DFT results

According to PBEsol, TiIrRuCu [Pmmm] has a volume of the conventional unit cell (Z = 1) of 53.38 Å³.